tetragonal YHf2Al4 [#139], (001) in-plane biaxial strain of -0.8% by BEEF-vdW -> theoretical electronic band gap 0.00 eV
InGeS3 [C2/m], at 1.5 GPa by HSE06+D3(BJ) -> theoretical electronic band gap 1.47 eV